Calculated properties

According to r2SCAN with spin–orbit coupling, mobile electrons in SrB2S4 (P21/c) has a Seebeck coefficient at 600 K (doping 1e+18 per cm³) of -704 μV/K, a Seebeck coefficient at 600 K (doping 1e+19 per cm³) of -506 μV/K, a Seebeck coefficient at 600 K (doping 1e+20 per cm³) of -311 μV/K and a Seebeck coefficient at 600 K (doping 1e+21 per cm³) of -129 μV/K.
According to DFT (PBEsol), Hf2AlN (Immm) (remark: without LO-TO splitting) has a top optical phonon of 638 cm-1.
At the r2SCAN with HSE06 band edges level, C_N in Sr5Ti2N6 (C2/c) (8f (0.21, 0.1, 0.43), growth conditions giving the lowest defect formation energy) shows a formation energy with Fermi level at valence band top (charge +1) of 2.24 eV, a formation energy with Fermi level at valence band top (charge 0) of 2.55 eV and a formation energy with Fermi level at valence band top (charge -1) of 3.81 eV.
At the OFR2 level, FePdS2 (P-6m2) (remark: doubtful) shows a volume of 15 Å³/atom.